Simulation summary

Within r2SCAN meta-GGA, PbPt2Y2Gd3 (I-42m, No. 121) is found to have a unit cell volume (32 atoms) of 855.7 Å³.